DFT results

## Zr₂Cu/diamond (001) metal-semiconductor junction
r2SCAN results
interface energy E_int: 2.63 J/m²

## BiSbP₂Te₆ (Cm, monoclinic), -1.5% isotropic strain within the (100) plane
vdW-DF3-opt1 results
calculated band gap: 0.0 eV

## Pd2AlSn4 (R-3m)
r2SCAN results
unscreened intraband plasma energy: 5.43 eV
lowest principal unscreened plasma frequency: 5.08 eV
ħω of the lowest plasmon: 13.95 eV
plasmonic FOM (−Re ε/Im ε) at 633 nm: 0.27
solar absorptance of an opaque sample: 30 %
luminous transmittance of a 10 nm thick film: 14 %

## YSH (P6₃/mmc, hexagonal), +2% isotropic strain within the (112̄0) plane
vdW-DF-cx results
remark: without LO-TO splitting
ω_max(Γ): 1244 cm-1

## ordered Mg₀.₂₅Zn₀.₇₅F₂ (Cm, monoclinic), holes
r2SCAN + spin-orbit coupling results
S at carrier concentration 1e+18 cm⁻³ and T = 900 K: 799 μV/K
S at carrier concentration 1e+19 cm⁻³ and T = 900 K: 600 μV/K
S at carrier concentration 1e+20 cm⁻³ and T = 900 K: 402 μV/K
S at carrier concentration 1e+21 cm⁻³ and T = 900 K: 205 μV/K

## B2 RuAl, +1% (110) biaxial strain, out-of-plane dimension fixed
PET-MAD-S 1.6 (machine-learned potential) results
E(ε) − E(0): 3.774 meV atom⁻¹
avg. in-plane stress (+ = tension): 4.452 GPa

## GaAsP (P content 31.25%)/gallium arsenide heterostructure (substrate: GaAs(001))
HSE06 + spin-orbit coupling results
conduction band step from GaAs₀.₆₈₇₅P₀.₃₁₂₅ to GaAs: -0.163 eV
valence band step from GaAs to GaAs₀.₆₈₇₅P₀.₃₁₂₅: -0.082 eV
calculated band gap E_g of GaAs₀.₆₈₇₅P₀.₃₁₂₅: 1.550 eV
calculated band gap E_g of GaAs: 1.304 eV

## Tl₂Ta₂SiBAsO₁₂ (P2₁2₁2₁, orthorhombic)
r2SCAN results
formation energy from the elements: -2.4 eV per atom